Simulation summary

Compound  Space group  Theory  Remark  Result
CaTi2O4-type magnesium aluminate  -  DFT-PBEsol  -  unit cell volume 239.9 Å³; number of formula units Z 4
GaInN₂  P4̄m2  rSCAN  -  unit cell volume 53.41 Å³; number of formula units Z 1
Co₃(BO₃)₂ (cobalt orthoborate)  Pnnm  r2SCAN+U  -  unit cell volume 209.9 Å³; number of formula units Z 2; volume per atom 9.540 Å³
Ru₂Mo₃W₃  P4̄m2  hybrid DFT (HSE06)  -  unit cell volume 120.9 Å³; number of formula units Z 1
AlInScN₃  Imm2  PET-OMat-S (machine-learned potential)  -  unit cell volume (Z = 2) 132.8 Å³
GaCo₂Ta₂Sb  Pmc2₁  r2SCAN+rVV10  -  unit cell volume (Z = 2) 182.4 Å³; volume per atom 15.20 Å³
ilmenite-type ZnTiO3  R-3  rigid-ion Morse (force field)  -  unit cell volume (hexagonal axes) 310.7 Å³; number of formula units Z 6
NbTaAlYO₈  P2  DFT-PBE  -  unit cell volume 141.1 Å³; number of formula units Z 1
AlPO4  P21  DFT (r2SCAN)  -  unit cell volume 184.2 Å³; number of formula units Z 2
ordered Hg₀.₈Zn₀.₂S₀.₄Se₀.₆  Imm2  Stillinger-Weber (force field)  -  unit cell volume 515.1 Å³; number of atoms in the cell 20; volume per atom 25.76 Å³
PtHfO₄  Cmmm  SevenNet-l3i5 (machine-learned potential)  -  unit cell volume 144.9 Å³; number of atoms in the cell 12
Mg(IO₃)₂ (magnesium iodate)  P2₁  DFT (r2SCAN)  -  unit cell volume (18 atoms) 268.9 Å³
Ga₆N₅P  P3m1  DFT (r2SCAN)  -  unit cell volume (12 atoms) 152.2 Å³
CuNi₆Mn₄Ge₆  Im3̄m  DFT (r2SCAN)  -  unit cell volume (Z = 2) 458.3 Å³
Cd₂Sb₂Se₃S₂  P6₃mc  r2SCAN+rVV10  -  unit cell volume 474.3 Å³; number of atoms in the cell 18
Ti₂TaHfN₄  Cmmm  TM  -  unit cell volume 165.6 Å³; number of formula units Z 2
Mn₂Ti₄Sc  R3̄m  DFT (r2SCAN)  -  unit cell volume (hexagonal axes, Z = 3) 362.0 Å³; volume per atom 17.24 Å³
GaCu₂Mn  F4̄3m  r2SCAN-L  -  unit cell volume (Z = 4) 207.2 Å³
InGaSb2Se2Te4  Pm  DFT (LDA)  -  unit cell volume 274.5 Å³; number of formula units Z 1
CuLa₄O₇  C2/m  DFT (r2SCAN)  -  unit cell volume 364.3 Å³; number of atoms in the cell 24
ScGaBN₃  P3m1  DFT-PBE  -  unit cell volume 129.8 Å³; number of formula units Z 2; volume per atom 10.82 Å³
Ag2F3  R-3c  SevenNet-l3i5 (machine-learned potential)  doubtful: it relaxed to a cell whose proportions differ from the given one's by over 8%  unit cell volume (hexagonal axes) 485.3 Å³; number of formula units Z 6
BeZnSe₂  P4̄m2  hybrid DFT (HSE06)  -  unit cell volume 79.88 Å³; number of formula units Z 1
CsHO  Cmc2₁  DFT-PBEsol  -  unit cell volume (Z = 4) 209.9 Å³